Computed values

crystal	symmetry	system	observed	theory	remark	result
NaCu3TiS4	P-43m	-	-	r²SCAN	-	nearest neighbours (Ti–S) 2.25 Å; nearest neighbours (Cu–S) 2.38 Å; nearest neighbours (Na–S) 2.61 Å
NiSc2N2	I4/mmm	-	-	r²SCAN	-	states at the Fermi level 0.15 per eV per atom
Mg4Ta2O9	P3c1	-	-	the study of doping limits (r2SCAN, against HSE06's band edges)	-	p-type doping limit above the valence-band top 2.16 eV; n-type doping limit below the conduction-band bottom 0.99 eV
Lu2Nb2O7	Fd-3m	-	-	r²SCAN	-	log moment slope with log volume 1.72; hydrostatic bulk modulus 196 GPa
AuTaO2F2	Cmmm	(010) slab	-	r²SCAN	-	surface ionization energy 6.77 eV
ZrTiC2	R-3m	-	-	LDA	-	magnetic moment 0.00 μB/atom
Pd3InSnBi	R3	-	-	MACE-MPA-0 (machine-learned potential)	without LO-TO splitting	highest zone-center phonon 164 cm-1
P31c Si3N4(10-10) on R-3m GeSb2Te4(0001)	-	-	-	r2SCAN+rVV10 with HSE06 band edges	-	valence offset (film less substrate) -1.99 eV
Mg4TeSe2S	P-4m2	selenium-on-sulfur antisite, in the growth regime where the defect forms most readily	-	r2SCAN+rVV10 with HSE06 band edges	Its formation energy is below zero at every Fermi level, so either the crystal takes up this defect in bulk, or a competing phase that would limit it isn't listed	formation energy with Fermi level in mid gap -0.16 eV
YAl2Sn2	Cmcm	-	-	r²SCAN	-	electrons per atom (filled shells, Sn 5p) 2.6; band centre from the Fermi level (filled shells, Sn 5p) -3.07 eV
Bi2Po3	R-3m	(0001) surface	-	r2SCAN+rVV10	-	surface energy 0.20 J/m2
CsPb2MoF8	P-1	-	-	r2SCAN+U	-	electron effective mass 0.87 m_e
Zn4O(AsO4)2	P21/c	hydrogen at an interstitial site, in the growth regime where the defect forms most readily	-	r2SCAN with HSE06 band edges	-	formation energy with Fermi level at valence band top (charge +1) -2.05 eV; formation energy with Fermi level at valence band top (charge 0) 1.71 eV; formation energy with Fermi level at valence band top (charge -1) 5.69 eV
Pmn21 Cu2ZnSiS4(010) on Fm-3m PbF2(111)	-	-	-	r2SCAN+rVV10 with HSE06 band edges	-	valence offset (film less substrate) 1.84 eV; conduction offset (film less substrate) -0.891 eV
amorphous Y2O3	-	Mo on Y's site, mean over sites	-	HSE06	this method missed its lab check; a learned potential made the glass	vertical level above valence band (charge +1 to +2) 1.50 eV; vertical level below conduction band (charge +1 to +2) 3.69 eV; vertical level above valence band (charge +1 to 0) 4.46 eV; vertical level below conduction band (charge +1 to 0) 0.77 eV; vertical level above valence band (charge 0 to +1) 1.93 eV; vertical level below conduction band (charge 0 to +1) 3.26 eV
Rb5AuO2	Cmcm	-	-	r2SCAN+rVV10	-	electrons per atom (filled shells, Rb 4p) 6.0; band centre from the valence band top (filled shells, Rb 4p) -11.21 eV; electrons per atom (filled shells, Au 5d) 10; band centre from the valence band top (filled shells, Au 5d) -3.42 eV; electrons per atom (filled shells, O 2p) 5.4; band centre from the valence band top (filled shells, O 2p) -0.35 eV
Na3NiRh3S8	R-3m	-	-	r²SCAN	-	electron density of states mass 1.6 m_e; effective density of conduction states at 300 K 5.3e+19 per cm³; distance to the next conduction band 0.47 eV; hole mass 2.4 m_e; hole density of states mass 5.9 m_e; effective density of valence states at 300 K 3.6e+20 per cm³
TiO2	Pbcn	gap: HSE06, wavelength: 589, thickness: 500	TiO2 (rutile, P42/mnm): electronic permittivity = 7.37 (weighted mean over directions)	r2SCAN with independent particles and HSE06's gap	-	spread of the onset of absorption between polarisations 0.14 eV; absorption coefficient at 589 nm 0.00 per μm; limiting solar efficiency of a film 500 nm thick 0.0 %; electronic permittivity by independent particles 5.89; Abbe number 17.8
LiCuP3O9	P212121	-	-	HSE06	-	sizes of the largest moments within atomic spheres (Cu) 0.81 μB
VRhGe	Pnma	(101) surface	-	r²SCAN	-	work function 4.30 eV
SiAsSe3	R-3	n-type conduction	-	HSE06+SOC	-	highest power factor over relaxation time (300 K) 18 ×10¹⁰ W/(m K² s); highest power factor over relaxation time (600 K) 42 ×10¹⁰ W/(m K² s); highest power factor over relaxation time (900 K) 57 ×10¹⁰ W/(m K² s)
C18H20Ag2N8	P-1	-	-	r2SCAN+rVV10	-	electron effective mass 4.20 m_e
AgGa3Al4	Imm2	-	-	r²SCAN	-	electrons per atom (filled shells, Ag 4d) 9.7; band centre from the Fermi level (filled shells, Ag 4d) -5.76 eV; electrons per atom (filled shells, Ga 4s) 1.2; band centre from the Fermi level (filled shells, Ga 4s) -5.74 eV; electrons per atom (filled shells, Ga 4p) 2.1; band centre from the Fermi level (filled shells, Ga 4p) -3.71 eV
La3GaC	Pm-3m	-	-	PET-OMat-S (machine-learned potential)	-	volume 27.7 Å³/atom
VSe3	P21/m	-	-	r2SCAN+rVV10	-	rms displacement along one axis at 298 K (V) 0.096 Å; rms displacement along one axis at 298 K (Se) 0.111 Å
Mg4Sb2O	I4/mmm	-	-	r2SCAN+SOC	-	valence spin splitting 0.00 meV; valence spin splitting coefficient α 0.00 eV Å; conduction spin splitting 0.00 meV; conduction spin splitting coefficient α 0.00 eV Å
MgZn2WN4	I-42m	-	-	r²SCAN	-	electron Frohlich coupling 0.996; electron polaron binding 73 meV; electron polaron mass 0.83 m_e; mean longitudinal polar phonon 73 meV
BaCr2As2	I4/mmm	-	-	GGA-PBEsol	-	volume 20.2 Å³/atom
C16H12ClNO3	P-1	-	-	r2SCAN+rVV10	-	electron mass (along [110]) 4.3 m_e; electron mass (at 5° from [1−10]) 16 m_e
BaMgS2	Cmcm	-	-	SOGGA	-	volume 25.2 Å³/atom
RbCr(SO4)2	P-3	-	-	HSE06	-	calculated least direct gap 5.04 eV
amorphous 68SiO2·32CaO	-	-	-	r2SCAN+rVV10	a learned potential made the glass	mean Born charge (Ca) 2.34 e; mean Born charge (O) -1.72 e; mean Born charge (Si) 3.14 e